DFT results

With r²SCAN+rVV10, we obtain for ZrTiSe4 (zirconium titanium selenide) (space group P2/m, #10) a main component Vzz of the EFG tensor at Zr of -2.93 ×10²¹ V/m², an asymmetry parameter η of the Zr EFG tensor of 0.04, a magnitude of CQ(Zr) of 12.5 MHz, a highest nuclear quadrupole resonance frequency of zirconium of 3.75 MHz, a main component Vzz of the EFG tensor at Ti of -1.71 ×10²¹ V/m² and an asymmetry parameter η of the Ti EFG tensor of 0.05. Calculations on Ba2MnScS5 (barium manganese scandium sulfide) (space group Cmc21, #36) with r²SCAN+rVV10 yield a main component Vzz of the EFG tensor at Mn of 8.48 ×10²¹ V/m², an asymmetry parameter η of the Mn EFG tensor of 0.40, a magnitude of CQ(Mn) of 67.7 MHz, a highest nuclear quadrupole resonance frequency of manganese of 19.7 MHz, a main component Vzz of the EFG tensor at Sc of 2.12 ×10²¹ V/m² and an asymmetry parameter η of the Sc EFG tensor of 0.63. With r²SCAN+rVV10, we obtain for Y6BiSb2Te3 (space group C2/m) a main component Vzz of the EFG tensor at Bi of 3.22 ×10²¹ V/m², an asymmetry parameter η of the Bi EFG tensor of 0.42, a magnitude of CQ(Bi) of 32.8 MHz, a highest nuclear quadrupole resonance frequency of bismuth of 5.39 MHz, a main component Vzz of the EFG tensor at Sb of 1.50 ×10²¹ V/m² and an asymmetry parameter η of the Sb EFG tensor of 0.01. With r²SCAN+rVV10, we obtain for Cs3NaTe2 (cesium sodium telluride) (space group Ibam, #72) a main component Vzz of the EFG tensor at Na of -0.163 ×10²¹ V/m², an asymmetry parameter η of the Na EFG tensor of 0.02, a magnitude of CQ(Na) of 0.409 MHz, a highest nuclear quadrupole resonance frequency of sodium of 0.204 MHz, a main component Vzz of the EFG tensor at Te of 6.26 ×10²¹ V/m² and an asymmetry parameter η of the Te EFG tensor of 0.63. With r²SCAN+rVV10, we obtain for BaZnAs (barium zinc arsenide) (space group C2/m, #12) a main component Vzz of the EFG tensor at Ba of 10.1 ×10²¹ V/m², an asymmetry parameter η of the Ba EFG tensor of 0.06, a magnitude of CQ(Ba) of 57.4 MHz, a highest nuclear quadrupole resonance frequency of barium of 28.7 MHz, a main component Vzz of the EFG tensor at Zn of 13.8 ×10²¹ V/m² and an asymmetry parameter η of the Zn EFG tensor of 0.07. With r2SCAN meta-GGA, we obtain for intermetallic CoRh2Ir (space group I-4m2, #119) a main component Vzz of the EFG tensor at Co of 4.33 ×10²¹ V/m², an asymmetry parameter η of the Co EFG tensor of 0.00, a magnitude of CQ(Co) of 44.0 MHz and a highest nuclear quadrupole resonance frequency of cobalt of 9.42 MHz. Calculations on CaF6Te (space group C2/m, #12) with r2SCAN meta-GGA yield a main component Vzz of the EFG tensor at Ca of 0.058 ×10²¹ V/m², an asymmetry parameter η of the Ca EFG tensor of 0.86, a magnitude of CQ(Ca) of 0.057 MHz, a highest nuclear quadrupole resonance frequency of calcium of 0.011 MHz, a main component Vzz of the EFG tensor at Te of 0.24 ×10²¹ V/m² and an asymmetry parameter η of the Te EFG tensor of 0.57. With r²SCAN+rVV10, we obtain for C16H13N3O5S (space group P-1, #2) a main component Vzz of the EFG tensor at S of -0.86 ×10²¹ V/m², an asymmetry parameter η of the S EFG tensor of 0.83, a magnitude of CQ(S) of 1.45 MHz and a highest nuclear quadrupole resonance frequency of sulfur of 0.805 MHz. With r²SCAN+rVV10, we obtain for Sr5Al2Sb6 (strontium aluminum antimonide) (space group Pbam, #55) a main component Vzz of the EFG tensor at Al of 1.72 ×10²¹ V/m², an asymmetry parameter η of the Al EFG tensor of 0.06, a magnitude of CQ(Al) of 6.08 MHz and a highest nuclear quadrupole resonance frequency of aluminum of 1.82 MHz. Calculations on NaSnS2 (space group R-3m) with r2SCAN meta-GGA yield a main component Vzz of the EFG tensor at Na of -0.39 ×10²¹ V/m², an asymmetry parameter η of the Na EFG tensor of 0.00, a magnitude of CQ(Na) of 0.980 MHz, a highest nuclear quadrupole resonance frequency of sodium of 0.490 MHz, a main component Vzz of the EFG tensor at Sn of 1.17 ×10²¹ V/m² and an asymmetry parameter η of the Sn EFG tensor of 0.00. Calculations on TiNb3 (space group P4/mmm) with r2SCAN meta-GGA yield a main component Vzz of the EFG tensor at Ti of 0.66 ×10²¹ V/m², an asymmetry parameter η of the Ti EFG tensor of 0.15, a magnitude of CQ(Ti) of 3.94 MHz and a highest nuclear quadrupole resonance frequency of titanium of 0.842 MHz. Calculations on ZrVAs (zirconium vanadium arsenide) (space group I4/mmm, #139) with r2SCAN meta-GGA yield a main component Vzz of the EFG tensor at Zr of -5.55 ×10²¹ V/m², an asymmetry parameter η of the Zr EFG tensor of 0.00, a magnitude of CQ(Zr) of 23.6 MHz, a highest nuclear quadrupole resonance frequency of zirconium of 7.08 MHz, a main component Vzz of the EFG tensor at V of -2.57 ×10²¹ V/m² and an asymmetry parameter η of the V EFG tensor of 0.32.